DFT results

r²SCAN predicts that ordered Mg0.875Cd0.0625Zn0.0625O [P4/mmm] has a K0 of 166 GPa.
LDA gives MnCo2Sn [Fm-3m] an orbital moment of the most magnetic element of 0.027 μB.
r2SCAN+U predicts that the XPS O 1s signal of SrNiO3 (strontium nickelate) [P63mc] has a binding energy relative to the valence band maximum of 528.00 eV.
r²SCAN predicts that the Ca-Au-Bi compound CaAu8Bi3 [R3m] has a D(EF) of 0.25 per eV per atom.
r²SCAN predicts that Ba2ScRhO6 (barium scandium rhodium oxide) [Fm-3m] has an ωp of 1.70 eV, a √⟨v_F²⟩ of 2.12 ×10⁵ m/s, a ρλ of 40.1 ×10⁻¹⁶ Ω m² and a spin polarization of the current of -100 %.
r2SCAN + spin-orbit coupling gives electron carriers in BaSi7P10 [P1] (remark: The undoped crystal's own electrons and holes change the coefficient by 10 μV/K or more up to 10¹⁸ per cm³ at 900 K, and the second set's often at heavier doping and lower temperature too. Those values hang on the gap, and on giving electrons and holes the same relaxation time. r2SCAN usually makes a gap too narrow. HSE06 gives these bands a gap of 1.38 eV) a peak τ-scaled power factor σS²/τ at 300 K of 9.4 ×10¹⁰ W/(m K² s), a peak τ-scaled power factor σS²/τ at 600 K of 28 ×10¹⁰ W/(m K² s) and a peak τ-scaled power factor σS²/τ at 900 K of 48 ×10¹⁰ W/(m K² s).
r2SCAN with HSE06 band edges predicts that Nb replacing Ti in PX-phase lead titanium oxide has a zero-phonon line energy E_ZPL for capture of a hole by the defect with charge 0 of 3.18 eV, a Franck–Condon relaxation energy on hole trapping by the 0 charge state of 0.47 eV, an average phonon energy for hole capture in charge state 0 of 88 meV, a lower-bound Huang-Rhys factor for capture of a hole by the defect with charge 0 of 5.3, a classical barrier for nonradiative hole capture in charge state 0 of 3.93 eV and a peak photon energy emitted if hole capture by the 0 charge state is radiative of 2.71 eV.
LDA gives Cr2NbTe6 [P-31m] (remark: not the ground state) an average volume per atom of 23.8 Å3/atom.